DFT results

| crystal | symmetry | case | theory | remark | result |
|---|---|---|---|---|---|
| AgIn12Bi6 | R-3 | (10-11) surface, 16.2 Å film | DFT-PBEsol | doubtful: the cells may differ in a second way, such as a distortion that only some of them made, so their differences needn't come from the stated change | mean distance to the nearest neighbour 3.045 Å; shortest distance between two atoms 2.918 Å |
| Cu2SiS2Se | Imm2, no. 44 | (0 1 0)-oriented surface, 11.0 Å thick layer | DFT-HSE06 | - | mean distance to the nearest neighbour 2.187 Å; distance between the film's outermost nuclei 9.270 Å; shortest distance between two atoms 2.073 Å |
| U2AsN2 | P-3m1, no. 164 | (11-20)-oriented surface, 7.6 Å thick layer | DFT-PBEsol | - | mean distance to the nearest neighbour 2.286 Å; distance between the film's outermost nuclei 5.778 Å; shortest distance between two atoms 2.127 Å |
| Pt3Ag5 | Cmmm | +4.5% shear strain between [100] and [010] | DFT-r2SCAN | - | mean distance to the nearest neighbour 2.786 Å; shortest distance from Pt to its first shell of neighbours 2.764 Å; longest distance from Pt to its first shell of neighbours 2.968 Å |
| silver(II) fluoride | Immm, no. 71 | +4.5% biaxial strain in (010), no Poisson relaxation | r²SCAN+D3(BJ) | - | mean distance to the nearest neighbour 2.165 Å; shortest distance from Ag to its first shell of neighbours 2.165 Å; longest distance from Ag to its first shell of neighbours 2.165 Å |
| Pt2SrSi | P6222, no. 180 | (11-20)-oriented surface, 4.1 Å thick layer | DFT-r2SCAN | - | mean distance to the nearest neighbour 2.445 Å; distance between the film's outermost nuclei 3.958 Å; shortest distance between two atoms 2.263 Å |
| Ti3Te4 | - | (110)-oriented film, thickness of about 7 Å, with substitution of the outermost Te by S | DFT-PBEsol | - | mean distance to the nearest neighbour 2.495 Å; height between the outermost atoms 5.780 Å; distance from a replaced site to the nearest atom of the rest of the film 2.348 Å |
| Cu3Ag7 | P4mm, no. 99 | (1 1 0)-oriented surface, 4.0 Å thick layer | DFT-r2SCAN | - | mean distance to the nearest neighbour 2.601 Å; distance between the film's outermost nuclei 3.297 Å; shortest distance between two atoms 2.319 Å |